At the PBEsol+DMFT level, V2ZrS5Te (space group No. 156) shows an electronic heat capacity coefficient γ of 39.375 mJ/(mol K²).
According to DFT (r2SCAN), SnSiO3 (space group P2/c) has an isochoric heat capacity (50 K) of 19.5 J/(mol K), an isochoric heat capacity (100 K) of 41.0 J/(mol K), an isochoric heat capacity (200 K) of 70.0 J/(mol K), an isochoric heat capacity (298 K) of 87.0 J/(mol K), an isochoric heat capacity (600 K) of 110.5 J/(mol K) and an isochoric heat capacity (1000 K) of 119.0 J/(mol K).
According to DFT (r2SCAN), Zn4MnSe5 (space group No. 160) has a vibrational entropy (50 K) of 50 J/(mol K), a vibrational entropy (100 K) of 136 J/(mol K), a vibrational entropy (200 K) of 274 J/(mol K), a vibrational entropy (298 K) of 365 J/(mol K), a vibrational entropy (600 K) of 535 J/(mol K) and a vibrational entropy (1000 K) of 661 J/(mol K).
At the r²SCAN+rVV10 level, amorphous Ge35As5Se60 (remark: a learned potential made the glass) shows a vibrational entropy at 300 K of 4.76 k_B per atom and a zero-point energy of 28.1 meV/atom.